First-principles data

Within r2SCAN with spin–orbit coupling, triclinic C₁₂H₁₄O₂S in P-1 is found to have a valence spin splitting of 0.00 meV, a valence spin splitting coefficient α of 0.00 eV Å, a conduction spin splitting of 0.00 meV and a conduction spin splitting coefficient α of 0.00 eV Å.

monoclinic potassium thallium antimonide K₆Tl₂Sb₃ in C2/c was studied in r2SCAN with spin–orbit coupling, where its valence spin splitting equals 0.00 meV, its valence spin splitting coefficient α equals 0.00 eV Å, its conduction spin splitting equals 0.00 meV and its conduction spin splitting coefficient α equals 0.00 eV Å.

rhombohedral thallium cerium bromide Tl₂CeBr₆ in R-3 was studied in r2SCAN with spin–orbit coupling, where its valence spin splitting equals 0.00 meV, its valence spin splitting coefficient α equals 0.00 eV Å, its conduction spin splitting equals 0.00 meV and its conduction spin splitting coefficient α equals 0.00 eV Å.

SrPbSiO4 in P212121 was studied in r2SCAN with spin–orbit coupling, where its valence spin splitting equals 1 meV and its conduction spin splitting equals 64 meV.

Within r2SCAN with spin–orbit coupling, C7H10BrNO4S in P-1 is found to have a valence spin splitting of 0.00 meV, a valence spin splitting coefficient α of 0.00 eV Å, a conduction spin splitting of 0.00 meV and a conduction spin splitting coefficient α of 0.00 eV Å.

monoclinic strontium bismuth fluoride SrBiF₇ in P2₁/m was studied in r2SCAN with spin–orbit coupling, where its valence spin splitting equals 0.00 meV, its valence spin splitting coefficient α equals 0.00 eV Å, its conduction spin splitting equals 0.00 meV and its conduction spin splitting coefficient α equals 0.00 eV Å.

monoclinic barium silver telluride BaAg₆Te₄ in Cm was studied in r2SCAN with spin–orbit coupling, where its valence spin splitting equals 36 meV, its valence spin splitting coefficient α equals 1.5 eV Å, its conduction spin splitting equals 34 meV and its conduction spin splitting coefficient α equals 1.4 eV Å.

Within r2SCAN with spin–orbit coupling, monoclinic Sn₂ICl₃ in C2/m is found to have a valence spin splitting of 0.00 meV, a valence spin splitting coefficient α of 0.00 eV Å, a conduction spin splitting of 0.00 meV and a conduction spin splitting coefficient α of 0.00 eV Å.

Within r2SCAN with spin–orbit coupling, tetragonal Hf-Au-Sn compound Hf₃Au₄Sn₄ in I-42m is found to have a valence spin splitting of 8 meV, a valence spin splitting coefficient α of 0.36 eV Å, a conduction spin splitting of 11 meV and a conduction spin splitting coefficient α of 0.19 eV Å.

Within r2SCAN with spin–orbit coupling, tetragonal cesium copper titanium selenide Cs₂Cu₂TiSe₄ in P4₂/mcm is found to have a valence spin splitting of 0.00 meV, a valence spin splitting coefficient α of 0.00 eV Å, a conduction spin splitting of 0.00 meV and a conduction spin splitting coefficient α of 0.00 eV Å.

monoclinic cobalt aluminum chloride CoAlCl₆ in C2 was studied in r2SCAN with spin–orbit coupling, where its valence spin splitting equals 34 meV and its conduction spin splitting equals 0.00 meV.

hexagonal Na₈GeO₆ in P6₃cm was studied in r2SCAN with spin–orbit coupling, where its valence spin splitting equals 0.00 meV and its conduction spin splitting equals 0.00 meV.

Within r2SCAN with spin–orbit coupling, monoclinic C₁₄H₁₄N₄O₄Zn in Cc is found to have a valence spin splitting of 0.00 meV and a conduction spin splitting of 0.00 meV.

Within r2SCAN with spin–orbit coupling, tetragonal Al₂CS in I-42d is found to have a valence spin splitting of 0.00 meV and a conduction spin splitting of 0.00 meV.

Within r2SCAN with spin–orbit coupling, orthorhombic CsU₂O₄F₅ in Cmcm is found to have a valence spin splitting of 0.00 meV, a valence spin splitting coefficient α of 0.00 eV Å, a conduction spin splitting of 0.00 meV and a conduction spin splitting coefficient α of 0.00 eV Å.

CsNa2LiH4 in Cmcm was studied in r2SCAN with spin–orbit coupling, where its valence spin splitting equals 0.00 meV, its valence spin splitting coefficient α equals 0.00 eV Å, its conduction spin splitting equals 0.00 meV and its conduction spin splitting coefficient α equals 0.00 eV Å.

orthorhombic radium strontium lead oxide RaSrPb₂O₆ in Pmc2₁ was studied in r2SCAN with spin–orbit coupling, where its valence spin splitting equals 14 meV, its conduction spin splitting equals 2 meV and its conduction spin splitting coefficient α equals 0.11 eV Å.

monoclinic cobalt tin sulfide CoSnS in P2₁/c was studied in r2SCAN with spin–orbit coupling, where its valence spin splitting equals 0.00 meV, its valence spin splitting coefficient α equals 0.00 eV Å, its conduction spin splitting equals 0.00 meV and its conduction spin splitting coefficient α equals 0.00 eV Å.

monoclinic C₆H₆NO₆P in P2₁ was studied in r2SCAN with spin–orbit coupling, where its valence spin splitting equals 0.00 meV and its conduction spin splitting equals 0.00 meV.

Within r2SCAN with spin–orbit coupling, Rb2NaAl3F12 in R-3m is found to have a valence spin splitting of 0.00 meV, a valence spin splitting coefficient α of 0.00 eV Å, a conduction spin splitting of 0.00 meV and a conduction spin splitting coefficient α of 0.00 eV Å.

orthorhombic potassium palladium selenide K₂Pd₃Se₄ in Fddd was studied in r2SCAN with spin–orbit coupling, where its valence spin splitting equals 0.00 meV, its valence spin splitting coefficient α equals 0.00 eV Å, its conduction spin splitting equals 0.00 meV and its conduction spin splitting coefficient α equals 0.00 eV Å.

Within r2SCAN with spin–orbit coupling, triclinic C₄H₁₁AuBIN₂ in P-1 is found to have a valence spin splitting of 0.00 meV, a valence spin splitting coefficient α of 0.00 eV Å, a conduction spin splitting of 0.00 meV and a conduction spin splitting coefficient α of 0.00 eV Å.

K3SnF7 in Cm was studied in r2SCAN with spin–orbit coupling, where its valence spin splitting equals 0.00 meV and its conduction spin splitting equals 0.00 meV.

monoclinic rubidium mercury palladium chloride Rb₂Hg₂PdCl₈ in C2/m was studied in r2SCAN with spin–orbit coupling, where its valence spin splitting equals 0.00 meV, its valence spin splitting coefficient α equals 0.00 eV Å, its conduction spin splitting equals 0.00 meV and its conduction spin splitting coefficient α equals 0.00 eV Å.

Within r2SCAN with spin–orbit coupling, LiBaGaO3 in Cmcm is found to have a valence spin splitting of 0.00 meV, a valence spin splitting coefficient α of 0.00 eV Å, a conduction spin splitting of 0.00 meV and a conduction spin splitting coefficient α of 0.00 eV Å.

Y(SeO3)Br in Pnma was studied in r2SCAN with spin–orbit coupling, where its valence spin splitting equals 0.00 meV, its valence spin splitting coefficient α equals 0.00 eV Å, its conduction spin splitting equals 0.00 meV and its conduction spin splitting coefficient α equals 0.00 eV Å.

rhombohedral CsAlSbH in R3m was studied in r2SCAN with spin–orbit coupling, where its valence spin splitting equals 0.00 meV and its conduction spin splitting equals 10 meV.

Within r2SCAN with spin–orbit coupling, tetragonal indium monosulfide (InS) in I4/mmm is found to have a valence spin splitting of 0.00 meV, a valence spin splitting coefficient α of 0.00 eV Å, a conduction spin splitting of 0.00 meV and a conduction spin splitting coefficient α of 0.00 eV Å.

Sr4LaO(BO3)3 in Cm was studied in r2SCAN with spin–orbit coupling, where its valence spin splitting equals 0.00 meV and its conduction spin splitting equals 0.00 meV.

C10H28ClN5O11S in C2 was studied in r2SCAN with spin–orbit coupling, where its valence spin splitting equals 0.00 meV and its conduction spin splitting equals 0.00 meV.

Within r2SCAN with spin–orbit coupling, orthorhombic RbNa(NH₂)₂ in Pnma is found to have a valence spin splitting of 0.00 meV, a valence spin splitting coefficient α of 0.00 eV Å, a conduction spin splitting of 0.00 meV and a conduction spin splitting coefficient α of 0.00 eV Å.

Cs3GaGe2O7 in C2/c was studied in r2SCAN with spin–orbit coupling, where its valence spin splitting equals 0.00 meV, its valence spin splitting coefficient α equals 0.00 eV Å, its conduction spin splitting equals 0.00 meV and its conduction spin splitting coefficient α equals 0.00 eV Å.